DFT results

the Bethe-Salpeter equation for an X-ray absorption spectrum (on r²SCAN's bands) predicts that Ba<sub>2</sub>(CN<sub>2</sub>)Br<sub>2</sub> [C2/m] has a cross-section at the first peak of the C K edge by the Bethe-Salpeter equation of 12.5 Mb. r²SCAN+rVV10 gives α-In<sub>2</sub>Se<sub>3</sub> monolayer (tetrahedral In down)/Pd (110) a unrelaxed work of separation of 1.383 J/m², a spacing of 1.941 Å, a work function of the contact of 4.795 eV and a change of vacuum level on adding the sheet of 1.224 eV. r²SCAN+rVV10 predicts that R3m InSe(0001) on R-3m GaGeTe(0001) has a work of separation of 0.26 J/m², a shortest distance across of 4.00 Å and an interface dipole of 0.13 eV. r²SCAN+rVV10 gives Rb2CuRhBr6 [P-3m1] a mean electron mass of 1.00 electron masses.